Simulation summary

| formula | symmetry | functional | minimum plasma frequency over all directions [eV] | highest Drude plasma frequency along any direction [eV] | Drude plasma frequency for E ∥ a [eV] | plasma energy along the b direction [eV] | plasma frequency for light polarized along c [eV] | v_F (rms) [10⁵ m/s] |
|---|---|---|---|---|---|---|---|---|
| Ti4CN3 | I4/mmm, #139 | DFT (r2SCAN) | 3.27 | 6.94 | 6.94 | 6.94 | 3.27 | 6.62 |